Calculated properties

| Formula | Space group | Case | Functional | Remark | Result |
|---|---|---|---|---|---|
| SnAsTe3 | P-1 | Bi substituting for Te (4-fold site), 1 in 18 | SOGGA | doubtful: the cells may differ in a second way, such as a distortion that only some of them made, so their differences needn't come from the stated change | near-Fermi-level density of states (DOS, window half-width ≈ 0.4 eV) 0.323 states/eV per atom |
| GaTi2N | P63/mmc | Mn_Ti center, 1 in every 16 substituted | v2-sregTM | - | near-Fermi-level density of states (DOS, window half-width ≈ 0.4 eV) 0.441 states/eV per atom; spin polarization near the Fermi level 2.20 %; total spin moment per cell 3.391 μ_B; largest on-site spin moment 3.202 μ_B |
| Cu2Yb | P63/mmc | - | r2SCAN | doubtful: the average over energy may be far from the value at the Fermi level itself, and can even change the other way | near-Fermi-level density of states (DOS, window half-width ≈ 0.4 eV) 2.748 states/eV per atom |
| LaOsSi3 | Fmm2 | - | r2SCAN | - | near-Fermi-level density of states (DOS, window half-width ≈ 0.4 eV) 0.344 states/eV per atom; highest Γ-point phonon frequency of the simulation cell 422.3 cm^-1 |
| Ta3Ti3Si4 | C2 | Ti_Ta× center (6-fold site), supercell size: 30 atoms | HSE06 | - | near-Fermi-level density of states (DOS, window half-width ≈ 0.4 eV) 0.289 states/eV per atom |
| Al6Ag4Ca | P-6m2 | Cu_Ag center (9-fold site), 1 in every 12 substituted | PBEsol | - | near-Fermi-level density of states (DOS, window half-width ≈ 0.4 eV) 0.302 states/eV per atom |
| Sn4CuNi | P4/mmm | - | r2SCAN | - | near-Fermi-level density of states (DOS, window half-width ≈ 0.4 eV) 0.386 states/eV per atom |
| Bi2Sc2K2Se | I4/mmm | - | r²SCAN+D3(BJ) | - | near-Fermi-level density of states (DOS, window half-width ≈ 0.4 eV) 0.242 states/eV per atom |
| Nb5Ge | Cmmm | - | LDA | - | near-Fermi-level density of states (DOS, window half-width ≈ 0.4 eV) 0.874 states/eV per atom |
| Cu8CoTi7 | Pmm2 | under uniaxial strain of -1.5% in the [001] direction | r2SCAN | - | near-Fermi-level density of states (DOS, window half-width ≈ 0.4 eV) 0.626 states/eV per atom; E_strain 1.148 meV per atom; σ (uniaxial, tension positive) -1.571 GPa |
| Al3Fe5 | Cmmm | - | MS-PBEl | - | near-Fermi-level density of states (DOS, window half-width ≈ 0.4 eV) 0.769 states/eV per atom; spin polarization near the Fermi level 46.01 %; largest on-site spin moment 2.339 μ_B |
| Rh2UGe2 | Fmmm | - | PBEsol | - | near-Fermi-level density of states (DOS, window half-width ≈ 0.4 eV) 1.656 states/eV per atom; largest on-site spin moment 1.990 μ_B |
| Zr3TaWC5 | R3m | V substituting for Zr (site 3 of 3), 1 in 12 | PBEsol | - | near-Fermi-level density of states (DOS, window half-width ≈ 0.4 eV) 0.254 states/eV per atom |
| Nb2C | P-3m1 | - | PBEsol+D3(BJ)-ATM | - | near-Fermi-level density of states (DOS, window half-width ≈ 0.4 eV) 0.518 states/eV per atom |
| NiPdPt2Co2 | P4mm | Ru_Co center (next to 4 Co and 8 Pt), dopant: Ru, 25% | PBEsol | - | near-Fermi-level density of states (DOS, window half-width ≈ 0.4 eV) 1.324 states/eV per atom; spin polarization near the Fermi level -35.97 %; total spin moment per cell 8.197 μ_B; largest on-site spin moment 1.856 μ_B |
| Ti2HfN3 | C2/m | - | r2SCAN | - | near-Fermi-level density of states (DOS, window half-width ≈ 0.4 eV) 0.385 states/eV per atom |